Simulation summary

## Sc2Ni15Cu2 in #166
r²SCAN results
unit cell volume (hexagonal axes): 676.0 Å³
number of formula units Z: 3